Calculated properties

## LaMgCrSnO6 [Pc]
r2SCAN+U results
unsigned quadrupole coupling constant (QCC) of Mg: 4.14 MHz
highest Mg NQR frequency: 1.20 MHz
Cr-site V$_{zz}$: 1.42 ×10²¹ V/m²
Cr quadrupolar asymmetry parameter η$_{Q}$: 0.37
unsigned quadrupole coupling constant (QCC) of Cr: 5.17 MHz
highest Cr NQR frequency: 2.64 MHz

## MgBiNaSe$_{3}$ [P2$_{1}$/m]
r2SCAN+rVV10 results
unsigned quadrupole coupling constant (QCC) of Bi: 25.8 MHz
highest Bi NQR frequency: 4.19 MHz
Mg-site V$_{zz}$: 0.41 ×10²¹ V/m²
Mg quadrupolar asymmetry parameter η$_{Q}$: 0.58
unsigned quadrupole coupling constant (QCC) of Mg: 1.96 MHz
highest Mg NQR frequency: 0.555 MHz

## Ga$_{2}$Ru$_{3}$La$_{5}$ [I2$_{1}$3]
r2SCAN meta-GGA results
unsigned quadrupole coupling constant (QCC) of Ga: 28.8 MHz
highest Ga NQR frequency: 14.4 MHz

## Nb$_{6}$LuCsCl$_{18}$ [P-31c]
r2SCAN meta-GGA results
unsigned quadrupole coupling constant (QCC) of Lu: 182 MHz
highest Lu NQR frequency: 38.9 MHz
Nb-site V$_{zz}$: -3.61 ×10²¹ V/m²
Nb quadrupolar asymmetry parameter η$_{Q}$: 0.11
unsigned quadrupole coupling constant (QCC) of Nb: 27.9 MHz
highest Nb NQR frequency: 4.65 MHz

## CaNpTiO6 [P-31c]
r2SCAN+U results
unsigned quadrupole coupling constant (QCC) of Ti: 8.81 MHz
highest Ti NQR frequency: 1.89 MHz
O-site V$_{zz}$: -2.63 ×10²¹ V/m²
O quadrupolar asymmetry parameter η$_{Q}$: 0.64
unsigned quadrupole coupling constant (QCC) of O: 1.63 MHz
highest O NQR frequency: 0.458 MHz

## PuLaNa$_{2}$O$_{6}$ [P2$_{1}$/c]
r2SCAN+U results
unsigned quadrupole coupling constant (QCC) of La: 44.3 MHz
highest La NQR frequency: 8.72 MHz

## ZnRh$_{5}$Ca$_{2}$As$_{2}$ [P4/mbm]
r2SCAN meta-GGA results
unsigned quadrupole coupling constant (QCC) of As: 11.7 MHz
highest As NQR frequency: 5.98 MHz

## SrMgI4 [P2/m]
r2SCAN+rVV10 results
unsigned quadrupole coupling constant (QCC) of Mg: 0.905 MHz
highest Mg NQR frequency: 0.262 MHz

## HgNaRbCl$_{4}$ [P2$_{1}$/m]
r2SCAN+rVV10 results
unsigned quadrupole coupling constant (QCC) of Na: 2.27 MHz
highest Na NQR frequency: 1.16 MHz

## RbCa2ReN4 [Pmn21]
r2SCAN meta-GGA results
unsigned quadrupole coupling constant (QCC) of Ca: 2.99 MHz
highest Ca NQR frequency: 0.579 MHz
Re-site V$_{zz}$: 6.49 ×10²¹ V/m²
Re quadrupolar asymmetry parameter η$_{Q}$: 0.70
unsigned quadrupole coupling constant (QCC) of Re: 304 MHz
highest Re NQR frequency: 84.6 MHz

## SnYGe$_{2}$ [P4/mmm]
r2SCAN meta-GGA results
unsigned quadrupole coupling constant (QCC) of Ge: 63.8 MHz
highest Ge NQR frequency: 10.5 MHz

## Pt$_{6}$PdNi$_{2}$Ca$_{3}$ [R-3m]
r2SCAN meta-GGA results
unsigned quadrupole coupling constant (QCC) of Pd: 182 MHz
highest Pd NQR frequency: 54.6 MHz

## IrBaAs [P2$_{1}$3]
r2SCAN+rVV10 results
unsigned quadrupole coupling constant (QCC) of As: 53.2 MHz
highest As NQR frequency: 26.6 MHz

## KLiFe2P2 [P4mm]
r2SCAN meta-GGA results
unsigned quadrupole coupling constant (QCC) of Li: 0.145 MHz
highest Li NQR frequency: 0.073 MHz
Fe-site V$_{zz}$: -3.31 ×10²¹ V/m²
Fe quadrupolar asymmetry parameter η$_{Q}$: 0.49

## InNi$_{4}$Mg$_{3}$ [P4/mmm]
r2SCAN meta-GGA results
unsigned quadrupole coupling constant (QCC) of In: 10.9 MHz
highest In NQR frequency: 1.82 MHz

## C$_{10}$H$_{4}$Cl$_{5}$NO$_{2}$S [P-1]
r2SCAN+rVV10 results
unsigned quadrupole coupling constant (QCC) of S: 33.0 MHz
highest S NQR frequency: 18.7 MHz

## RuNi$_{5}$V$_{2}$ [Pbam]
r2SCAN meta-GGA results
unsigned quadrupole coupling constant (QCC) of Ru: 74.9 MHz
highest Ru NQR frequency: 22.4 MHz

## ScNb6Sn6 [P6/mmm]
r2SCAN meta-GGA results
unsigned quadrupole coupling constant (QCC) of Nb: 91.6 MHz
highest Nb NQR frequency: 14.3 MHz

## SrPt2AlSi [P4/nmm]
r2SCAN meta-GGA results
unsigned quadrupole coupling constant (QCC) of Al: 2.64 MHz
highest Al NQR frequency: 0.791 MHz
Si-site V$_{zz}$: -0.72 ×10²¹ V/m²
Si quadrupolar asymmetry parameter η$_{Q}$: 0.00

## Na₂TbMoO₄(PO₄) [Ibca, No. 73]
r2SCAN meta-GGA results
unsigned quadrupole coupling constant (QCC) of Mo: 2.79 MHz
highest Mo NQR frequency: 0.791 MHz
P-site V$_{zz}$: 1.36 ×10²¹ V/m²
P quadrupolar asymmetry parameter η$_{Q}$: 0.12

## Ba2Pd2Cu [Immm]
r2SCAN meta-GGA results
unsigned quadrupole coupling constant (QCC) of Pd: 205 MHz
highest Pd NQR frequency: 57.0 MHz
Cu-site V$_{zz}$: -6.44 ×10²¹ V/m²
Cu quadrupolar asymmetry parameter η$_{Q}$: 0.69
unsigned quadrupole coupling constant (QCC) of Cu: 34.3 MHz
highest Cu NQR frequency: 18.4 MHz

## C$_{12}$H$_{8}$Br$_{2}$N$_{2}$O$_{2}$ [P2$_{1}$/c]
r2SCAN+rVV10 results
unsigned quadrupole coupling constant (QCC) of N: 3.03 MHz
highest N NQR frequency: 2.81 MHz
Br-site V$_{zz}$: 73.6 ×10²¹ V/m²
Br quadrupolar asymmetry parameter η$_{Q}$: 0.06
unsigned quadrupole coupling constant (QCC) of Br: 549 MHz
highest Br NQR frequency: 275 MHz

## CuPdSrBa [R3m]
r2SCAN+rVV10 results
unsigned quadrupole coupling constant (QCC) of Sr: 5.46 MHz
highest Sr NQR frequency: 0.910 MHz
Pd-site V$_{zz}$: 8.30 ×10²¹ V/m²
Pd quadrupolar asymmetry parameter η$_{Q}$: 0.00
unsigned quadrupole coupling constant (QCC) of Pd: 132 MHz
highest Pd NQR frequency: 39.7 MHz

## BaZnC$_{2}$N$_{4}$ [Pbca]
r2SCAN meta-GGA results
unsigned quadrupole coupling constant (QCC) of Zn: 2.86 MHz
highest Zn NQR frequency: 0.762 MHz